Calculated properties

trigonal Ge<sub>3</sub>Te<sub>2</sub>Se (P-3m1) by r2SCAN+rVV10 -> bulk over shear modulus 1.21, longitudinal sound speed 4.46 km/s, transverse sound speed 2.80 km/s, mean sound speed 3.08 km/s, Debye temperature 315 K, minimum lattice thermal conductivity 0.66 W/(m K)